| crystal | symmetry | system | theory | result |
|---|---|---|---|---|
| K3PtH5 | P4/mbm | electrons | HSE06+SOC | maximum S²σ/τ at 300 K 18 ×10¹⁰ W/(m K² s); maximum S²σ/τ at 600 K 31 ×10¹⁰ W/(m K² s); maximum S²σ/τ at 900 K 36 ×10¹⁰ W/(m K² s) |
| tetragonal Au5Ca2Si | I4mm, tetragonal | - | DFT (r2SCAN) | imaginary part of the interband dielectric function at 0.5 eV 72; imaginary part of the interband dielectric function at 0.75 eV 55; imaginary part of the interband dielectric function at 1 eV 42; imaginary part of the interband dielectric function at 1.25 eV 39; imaginary part of the interband dielectric function at 1.5 eV 25; imaginary part of the interband dielectric function at 2 eV 15 |
| Sc2CoPt3Si4 | P-4m2 | - | DFT (r2SCAN) | normalized volume derivative of the magnetic moment, (V/M)(dM/dV) 12.0; bulk modulus under hydrostatic loading 156 GPa |
| tetragonal PdRuSi2Y | I-4m2, tetragonal | - | DFT (r2SCAN) | width of the hyperbolic frequency range 0.00 eV; average interband dielectric loss factor ε″ over the 800–2500 nm band 32 |
| brannerite-type copper(II) metavanadate | C2/m, monoclinic | - | r2SCAN+U | theoretical electronic band gap 1.96 eV |
| Sn2S3Te | P-3m1 | +1% biaxial strain in the (0001) plane, other dimensions held | SevenNet-0+D3(BJ) (machine-learned potential) | lowest optical phonon frequency at Γ (imaginary shown as negative) 42.53 cm⁻¹ |
| rhombohedral SSeSn4Te2 | R-3m, rhombohedral | pressure: 3 GPa | hybrid DFT (HSE06) | V/N 27.2 A^3/atom |
| orthorhombic Fe5MnPt6 | Cmmm, orthorhombic | - | DFT (r2SCAN) | ρ × λ (worst axis) 15.4 ×10⁻¹⁶ Ω m² |